Computed values

Task: estimate the r²SCAN with HSE06's shift result for amorphous In2O3–SiO2–ZnO (56.2 mol% In2O3, 29.7 mol% SiO2, 14.1 mol% ZnO) (remark: a learned potential made the glass).
Answer: refractive index (633 nm) 1.958

Q: What does r²SCAN with HSE06's shift give for amorphous ZnO–In2O3–WO3 (82.4 mol% ZnO, 7 mol% In2O3, 10.7 mol% WO3) (remark: a learned potential made the glass)?
A: The refractive index (633 nm) is 2.092.

Q: What does r²SCAN with HSE06's shift give for amorphous Ga2O3–ZnO–SnO2 (35.1 mol% Ga2O3, 45.9 mol% ZnO, 18.9 mol% SnO2) (remark: a learned potential made the glass)?
A: The refractive index (633 nm) is 1.971.

Task: estimate the r²SCAN with HSE06's shift result for amorphous SnO2-In2O3-ZnO (molar ratio 80:8.1:11.9) (remark: a learned potential made the glass).
Answer: refractive index (633 nm) 2.096

Q: What does r²SCAN with HSE06's shift give for amorphous SnO2–In2O3–SiO2–Ga2O3 (67.8 mol% SnO2, 11.1 mol% In2O3, 15.2 mol% SiO2, 5.8 mol% Ga2O3) (remark: a learned potential made the glass)?
A: The refractive index (633 nm) is 1.979.

Task: estimate the r²SCAN with HSE06's shift result for amorphous In2O3–Al2O3–SnO2–ZnO (46.3 mol% In2O3, 19 mol% Al2O3, 23.1 mol% SnO2, 11.6 mol% ZnO) (remark: a learned potential made the glass).
Answer: refractive index (633 nm) 2.015

Task: estimate the r²SCAN with HSE06's shift result for amorphous SnO2–ZnO–Ga2O3–Al2O3 (76.2 mol% SnO2, 13.3 mol% ZnO, 5.5 mol% Ga2O3, 5 mol% Al2O3) (remark: a learned potential made the glass).
Answer: refractive index (633 nm) 2.027

Task: estimate the r²SCAN with HSE06's shift result for amorphous N55Si45 (2.986 g/cm3) (remark: a learned potential made the glass; this method failed a lab check: refractive index).
Answer: refractive index (633 nm) 2.218